DFT results

## Y4ZnIn3 in P4/mmm
DFT (r2SCAN) results
width of hyperbolic range: 0.00 eV
mean interband ε2 from 800 to 2500 nm: 29